Computed values

- rhombohedral Mg4Zn3Ga [R-3m, no. 166]: r²SCAN CIELAB lightness L* 91, a* 10, b* coordinate in CIELAB colour space 4, chroma C* 11
- monoclinic PtSeS [C2/m, no. 12], evaluated at temperature T = 300 K: r²SCAN+rVV10 a-axis phonon thermal conductivity κph 4.1 W/(m K), b-axis lattice thermal conductivity 94 W/(m K), lattice part of the thermal conductivity along c 78 W/(m K)